| Formula | Symmetry | Theory | Cell volume V (Z = 2) [Å³] |
|---|---|---|---|
| AmKMnO₆W | P2₁ | r²SCAN+U | 257.0 |